As4Ca3Hg2 (C2/m, No. 12); HSE06; volume of the unit cell (Z = 2) 435.0 Å³; volume per atom 24.17 Å³
ordered AlP0.8As0.2 (Imm2, No. 44); PET-OMAD-S (machine-learned potential); volume of the unit cell (20 atoms) 418.3 Å³